HSE06 with spin–orbit coupling run on Mg3N2 (R-3c), electrons finished: Seebeck coefficient (1e+18 cm⁻³ doping, 300 K) = -296 μV K⁻¹, Seebeck coefficient (1e+19 cm⁻³ doping, 300 K) = -122 μV K⁻¹, Seebeck coefficient (1e+20 cm⁻³ doping, 300 K) = -32 μV K⁻¹
r2SCAN with spin–orbit coupling run on CsAuF6 (R-3), positive charge carriers (holes) (remark: The holes are so heavy that they may hop rather than move in bands, which the calculation assumes) finished: Seebeck coefficient (1e+18 cm⁻³ doping, 300 K) = 770 μV K⁻¹, Seebeck coefficient (1e+19 cm⁻³ doping, 300 K) = 572 μV K⁻¹, Seebeck coefficient (1e+20 cm⁻³ doping, 300 K) = 375 μV K⁻¹, Seebeck coefficient (1e+21 cm⁻³ doping, 300 K) = 186 μV K⁻¹